First-principles data

With r2SCAN+rVV10, we obtain for ZnIn2GeN4 in Pmn21 a unit cell volume (Z = 2) of 212.2 Å³.
Calculations on terbium disilicate in P-1 with r²SCAN yield a unit cell volume (44 atoms) of 529.8 Å³.
Calculations on rhombohedral cadmium metastannate with r2SCAN+rVV10 yield a unit cell volume (hexagonal axes, Z = 6) of 386.0 Å³.
With WC, we obtain for Ti2WIn in P4/mmm a unit cell volume of 68.07 Å³ and a number of formula units Z of 1.
Calculations on Mg2Sc3Hf in P4/mmm with HSE06 yield a unit cell volume (Z = 1) of 141.4 Å³.
Calculations on SnGe5Te6 in P2/m with r²SCAN yield a unit cell volume (12 atoms) of 330.5 Å³.
Calculations on WMo3O12 in Cm with rev-vdW-DF2 yield a unit cell volume (32 atoms) of 407.7 Å³ and a volume per atom of 12.74 Å³.
With HSE06, we obtain for Rb2KBiF6 in Fm-3m a unit cell volume (Z = 4) of 877.6 Å³.
Calculations on Hf3Ru4Si in P4/mmm with r²SCAN yield a unit cell volume of 126.0 Å³, a number of atoms in the cell of 8 and a volume per atom of 15.75 Å³.
With PET-OMat-S (machine-learned potential), we obtain for Cd5ZnS6 in P3m1 a unit cell volume (Z = 1) of 301.7 Å³ and a volume per atom of 25.14 Å³.
With revTPSS, we obtain for perovskite terbium scandate a unit cell volume of 247.0 Å³, a number of formula units Z of 4 and a volume per atom of 12.35 Å³.
Calculations on BaOs2P2 in I4/mmm with PBE yield a unit cell volume (10 atoms) of 203.2 Å³.
With r²SCAN, we obtain for Ti5TaRh4 in P4/mmm a unit cell volume (Z = 1) of 152.4 Å³ and a volume per atom of 15.24 Å³.
With PBEsol, we obtain for Nb3Mo5 in Fmmm a unit cell volume (Z = 4) of 512.4 Å³.
With HSE06, we obtain for CuNiO2 in Pmmm (remark: doubtful: it relaxed to a cell whose proportions differ from the given one's by over 8%) a unit cell volume (Z = 1) of 37.50 Å³.
With PET-OMat-S (machine-learned potential), we obtain for InGaAl2P4 in Cm a unit cell volume (32 atoms) of 708.8 Å³.